DFT results

| Compound | Symmetry | Case | Theory | Result |
|---|---|---|---|---|
| CoIr3Y2 | R-3m | - | r2SCAN | states at the Fermi level 0.53 per eV per atom |
| CuRbS4Sm2 | Cmcm | at T = 300 K | r2SCAN | lattice thermal conductivity within one 100 nm grain (a) 2.8 W/(m K); lattice thermal conductivity within one 100 nm grain (b) 1.3 W/(m K); lattice thermal conductivity within one 100 nm grain (c) 1.5 W/(m K) |